DFT results

I6Mg2Mn (space group P-31m), isolated sheet, 2-layer stack | SCAN+rVV10 | cleaving energy 0.17 J/m2
cuprostibite (dicopper antimonide) | r2SCAN | formation enthalpy 0.03 eV atom⁻¹; vs measured: formation enthalpy = -12.6 kJ/mol (γ)
CaZn8 (space group I4/mmm) | r2SCAN | unscreened intraband plasma energy 6.63 eV | smallest principal value of unscreened ħω_p 6.04 eV | energy of the lowest plasmon mode 12.46 eV | LSPR quality factor −ε′/ε″ (λ = 633 nm) 1.5 | solar absorptance at zero transmittance 18 % | light transmittance τ_v of a 10 nm layer 18 %
MnAl (manganese aluminum) (space group P4/mmm), at 5 GPa | PBEsol+SOC | mean density of states in a window of roughly ±0.2 eV centred on E_F 0.987 states/eV per atom | highest spin moment of any atom 1.782 μ_B | largest orbital moment magnitude on any atom 0.033 μ_B; vs measured: MnAl (τ, P4/mmm) at ambient pressure: ordered moment = 1.94 μB (for Mn)